First-principles data

| Compound | Symmetry | Method | Cell volume [Å³] | Number of atoms in the cell |
|---|---|---|---|---|
| Cd₄Sb₂Te | No. 139 | WC | 447.1 | 14 |